Within r2SCAN+rVV10, K2ZnTe2 in Ibam is found to have a unit cell volume (20 atoms) of 694.4 Å³.
lithium orthoantimonate in I4/mmm was studied in PBEsol, where its conventional cell volume (16 atoms) equals 147.4 Å³ and its volume per atom equals 9.213 Å³.
Within r2SCAN+rVV10, As2Se2S in R-3m is found to have a volume of the conventional unit cell (hexagonal axes, 15 atoms) of 332.1 Å³ and a volume per atom of 22.14 Å³.
Within PBEsol, Pb3TaSn2O9 in P-3m1 is found to have a cell volume (15 atoms) of 207.4 Å³.
ScTaTiFe3 in I4/mmm was studied in r2SCAN+rVV10, where its volume of the conventional unit cell (24 atoms) equals 329.5 Å³ and its volume per atom equals 13.73 Å³.
Within HSE06, Sc2SbTe in R-3m is found to have a cell volume (hexagonal axes, Z = 3) of 302.6 Å³ and a volume per atom of 25.21 Å³.
Within PBEsol, ordered Mg0.5Zn0.5O in Pmn2_1 is found to have a unit cell volume of 94.57 Å³ and a number of atoms in the cell of 8.
Within r2SCAN, Heusler LiNi2Sn is found to have a cell volume V of 210.4 Å³, a number of formula units Z of 4 and a volume per atom of 13.15 Å³.
Within r2SCAN+U, VMoO3 in R3c is found to have a cell volume (hexagonal axes, 30 atoms) of 331.8 Å³.
Hf10Ga3PbSnC6 in P3m1 was studied in r2SCAN, where its unit cell volume (Z = 1) equals 344.0 Å³ and its volume per atom equals 16.38 Å³.
ordered AlAs0.25Sb0.75 in R3m was studied in r2SCAN, where its unit cell volume (hexagonal axes) equals 668.2 Å³ and its number of atoms in the cell equals 24.
Within HSE06, CdSnSTe in Pmm2 is found to have a unit cell volume (Z = 1) of 113.9 Å³ and a volume per atom of 28.47 Å³.